Simulation summary

Ga₂La₂As (R3̄m) | a learned potential, on a structure that the potential relaxed and DFT didn't | V_MLIP (MLIP-relaxed geometry, not DFT-relaxed) 25.62 Å³/atom | energy of formation ΔEf from a machine-learned interatomic potential at the geometry optimized with that potential rather than DFT -1.165 eV/atom | MLIP energy above competing phases (MLIP-relaxed structure, no DFT relaxation) 13 meV/atom